Computed values

Formula & Symmetry & System & Method & Remark & Result \\
\hline
2H-tungsten diselenide & P6$_3$/mmc & Ga substituting for W & r2SCAN+rVV10 with HSE06 band edges & further charges may be stable & unpaired-spin count for q = 0 1 \\
orthorhombic Co$_5$Si & Cmmm & - & r2SCAN & - & formation energy per atom -0.14 eV/atom \\
LiAgZnBr₄ & No. 82 & - & HSE06 & - & max. Γ phonon freq. (computed cell) 289.7 1/cm; ΔH$_{mix}$ relative to Ag$_2$ZnBr$_4$ (I$\bar{4}$) and Li$_2$ZnBr$_4$ (I$\bar{4}$) 1.563 meV/atom \\
orthorhombic Y$_3$Ru$_2$Al$_9$ & Immm & - & r2SCAN & - & ρλ along the worst axis 29.3 ×10⁻¹⁶ Ω m² \\
cubic CdZn$_3$S$_4$ & P$\bar{4}$3m & - & r2SCAN & - & F$_{vib}$(50 K) 37 meV/atom; F$_{vib}$(100 K) 33 meV/atom; F$_{vib}$(200 K) 16 meV/atom; F$_{vib}$(298 K) -12 meV/atom; F$_{vib}$(600 K) -137 meV/atom; F$_{vib}$(1000 K) -363 meV/atom \\
rhombohedral BaAl$_2$Sb$_2$O$_7$ & R32 & - & r2SCAN & signs depend on the cell's orientation & ionic part of the EO coefficient r$_{11}$ 0.29 pm/V; ionic part of the EO coefficient r$_{41}$ 0.55 pm/V \\
monoclinic barium iodate & C2/c & - & r2SCAN & - & average self-force constant of Ba 88 N/m; average self-force constant of I 634 N/m; average self-force constant of O 215 N/m \\
LaBi (100) on a Si$_2$CN$_4$ (100) substrate & - & - & r2SCAN+rVV10 & - & d$_{min}$ (film–substrate) 2.42 Å; interfacial dipole energy -1.10 eV \\
tetragonal Pd$_{12}$Ag$_6$Hg$_{14}$Cd$_{15}$S$_{10}$ & P$\bar{4}$m2 & - & r2SCAN+rVV10 & - & formation energy per atom -0.38 eV/atom \\
hexagonal Ti$_2$Mn$_3$Ge & P6$_3$/mmc & - & r2SCAN + spin-orbit coupling & - & net spin magnetization 0.14 T \\
monoclinic BaRu$_2$O$_8$ & C2/m & - & r2SCAN & - & magnetization M 0.18 μ_B/atom \\
monoclinic Ca$_8$ZnIn$_2$ & C2/m & - & r2SCAN & - & indium electric field gradient (V$_{zz}$) -7.36 ×10²¹ V/m²; unsigned quadrupole coupling constant (QCC) of In 137 MHz; max. NQR freq. (In) 22.2 MHz \\